DFT results

r2SCAN+rVV10 predicts that Cs2Cu2ZrTe4 in C222 has a volume of 33.1 Å3/atom.